DFT (PBE) run on Hf5NbC6 in C2/m finished: cell volume V = 295.0 Å³, number of formula units Z = 2